Computed values

Ca2Ir2GaAl (space group Ibam) | DFT-r2SCAN | elastic modulus c44: 34.9 GPa | elastic modulus c55: 36.6 GPa | elastic modulus c66: 35.5 GPa
MgZrTi (space group Cmcm, #63) | DFT-r2SCAN | n(Zr 4d) per atom summed over filled states: 3.4 | band center ε_4d − EF of occupied Zr states: -1.47 eV | n(Ti 3d) per atom summed over filled states: 2.9 | band center ε_3d − EF of occupied Ti states: -1.19 eV
YScIrO₆ (space group P3̄1c, #163), temperature: 600 K | DFT-r2SCAN | phonon thermal conductivity along the a axis: 3.7 W/mK | lattice thermal conductivity along the b axis: 3.7 W/mK | lattice part of the thermal conductivity along c: 2.9 W/mK
perovskite SmCrO₃, temperature: 300 K | r²SCAN+U | phonon thermal conductivity: 9.4 W/mK | lattice thermal conductivity κ_pure of isotopically pure material: 9.6 W/mK | lattice thermal conductivity at a grain size of 100 nm: 4.9 W/mK | lattice contribution to the thermal diffusivity: 3.4 mm²/s | constant-volume volumetric heat capacity ρc_v: 2.81 MJ/(m³ K) | heat-capacity-weighted anharmonic phonon linewidth as a percentage of frequency: 1.5
C₁₂H₁₁Cl₃N₃Ru (space group P1̄, #2) | r²SCAN+rVV10 | effective DOS Nv (T = 300 K): 4.7e+20 cm^-3 | splitting between the top valence band and the next same-spin band: 0.01 eV | energy spacing ΔE between the α- and β-spin valence-band tops: 0.31 eV
WNiP₂ (space group P6₃/mmc, #194), electrons | r²SCAN + SOC (remark: The undoped crystal's own electrons and holes change the coefficient by 10 μV/K or more up to 10²¹ per cm³ at 300 K, up to 10²¹ at 600 K and up to 10²¹ at 900 K, and the second set's often at heavier doping and lower temperature too. Those values hang on the overlap, and on giving electrons and holes the same relaxation time. r2SCAN can close a real gap. HSE06 gives these bands no gap) | absolute Seebeck coefficient S(T = 900 K) at doping level N = 1e+19 cm⁻³: -8 μV/K | absolute Seebeck coefficient S(T = 900 K) at doping level N = 1e+20 cm⁻³: -8 μV/K | absolute Seebeck coefficient S(T = 900 K) at doping level N = 1e+21 cm⁻³: -11 μV/K
ordered FeGa₀.₂Al₀.₈ (space group P4/mmm, #123) | DFT-r2SCAN | principal plasma energy ratio ħω_p,mid/ħω_p,max: 1 | solar absorptance of a flat surface: 45 % | light transmittance τv of a layer of thickness 10 nm under daylight illumination: 21 % | plasmonic figure of merit −ε′/ε″ at 633 nm: 0.00 | reflectance R at λ = 633 nm: 53 % | 633 nm reflectivity contrast between light polarizations: 3 points
C₂₂H₂₈F₂O₉ (space group C2, #5) | r²SCAN+rVV10 | density of states effective mass for electrons: 6.1 m_e | Nc at 300 K: 3.8e+20 cm^-3 | energy distance from the lowest conduction band to the next: 0.21 eV | mh: 8.5 m_e | effective hole mass for density of states calculations: 5.9 m_e | effective DOS Nv (T = 300 K): 3.6e+20 cm^-3
Bi₂MgO₅ (space group Cmcm, #63) | DFT-r2SCAN | B0: 106 GPa
MgAl10O16 (space group R3m) | DFT-r2SCAN | thermal pressure slope ∂Pth/∂T along a at 300 K: 3.2 MPa/K | ∂Pb/∂T at constant strain at 300 K: 3.2 MPa/K | thermal pressure coefficient along the c axis at 300 K: 2.8 MPa/K
Li5Mn3Cr2O10 (space group P-1) | r²SCAN+U | average volume per atom: 8.9 Å³ per atom
Ba₆AuSn₂ (space group P2₁/c, #14) | DFT-r2SCAN | first-neighbor distance r(Ba–Au): 3.21 Å | first-neighbor distance r(Ba–Sn): 3.55 Å
Mn₂FeNi (space group Pmm2, #25), at 4 GPa | DFT-PBEsol | average volume per atom: 10.0 Å³ per atom
Mg₆CuIn (space group I4/mmm, #139) | DFT-r2SCAN | reflectivity for light of wavelength 450 nm: 87 % | reflectivity for light of wavelength 550 nm: 88 % | reflectivity for light of wavelength 633 nm: 87 % | reflectivity for light of wavelength 650 nm: 87 %
B₈P₆SbAs (space group Amm2, #38), [001] axis strained uniaxially by -1.2% | DFT-r2SCAN | average volume per atom: 12.5 Å³ per atom
Rb₂Si₂S₅ (space group C2/c, #15), temperature: 300 K | r²SCAN+rVV10 | single-grain lattice thermal conductivity κl (a axis, 100 nm grain): 0.47 W/mK | κL along b in a single 100 nm grain: 0.40 W/mK | single-grain lattice thermal conductivity κl (c axis, 100 nm grain): 0.40 W/mK